DFT results

1. monoclinic K3CuAg2C6 [No. 12]: PET-MAD-S 1.6+D3(BJ) (machine-learned potential) unit-cell volume 545.6 Å³, number of atoms in the cell 24, volume per atom 22.73 Å³
2. trigonal AlBN2 [No. 156]: rev-vdW-DF2 cell volume V (Z = 2) 63.87 Å³, volume per atom 7.984 Å³